At the r2SCAN with HSE06 band edges level, N on S's site in CuInSiS4 in I-4 shows an acceptor level (-1/0) above E_v of 1.13 eV and an acceptor level (-1/0) below E_c of 1.59 eV.
At the r²SCAN level, the Mössbauer signal from 119Sn nuclei in Pd6AuSn2 in C2/m, monoclinic shows an isomeric shift of Sn referred to CaSnO3 or SnO2 of 1.53 mm/s, a quadrupole splitting ΔE_Q of Sn of -0.04 mm/s, a main component V_zz of the EFG tensor at Sn of 0.53 ×10²¹ V/m² and a tin electric field gradient (EFG) asymmetry parameter of 0.35.
According to r²SCAN, Ti3SiN4 in Pm-3m has a DOS at E_F of 0.44 per eV per atom.
At the r2SCAN+rVV10 and r2SCAN level, Ba3Si2P4 in C2/c, monoclinic shows a Frohlich constant for electrons of 1.39, an electron polaron binding energy of 31 meV, an electron-polaron mass m_pol of 0.57 mₑ, a Fröhlich coupling constant α for holes of 2.06, a binding energy E_pol of a hole polaron of 48 meV and a polaronic hole mass of 1.7 mₑ.
At the r2SCAN+rVV10 with dielectric-dependent hybrid r2SCAN band edges level, the ZnSnP2(110) (I-42d)/AlGaAs2(112) (P-4m2) [zincblende (110)] heterojunction, coincidence cell 3 (remark: not checked against measurements) shows a valence band offset of ZnSnP2 with respect to AlGaAs2 of -0.01 eV and a conduction band offset of ZnSnP2 with respect to AlGaAs2 of -0.09 eV.
At the rev-vdW-DF2 level, Mn2Al3Si3O11(OH)3 in P21/m, monoclinic shows a B_0 of 137 GPa.
According to r²SCAN, YBiO3 in R3c (at 300 K) has a percentage ratio of third-order to harmonic forces under classical thermal sampling of 16, a percent of heat-carrying phonon scattering due to four-phonon processes of 13 and a percentage contribution of tunneling to thermal conductivity of 11.
According to r2SCAN with HSE06 band edges, Sn replacing Bi in Bi2O2(SeO4) in Ccce, orthorhombic (chemical potentials set by the host's decomposition products) (remark: further charges may be stable) has a formation energy ΔE_f with the Fermi level at the center of the bandgap of 2.35 eV.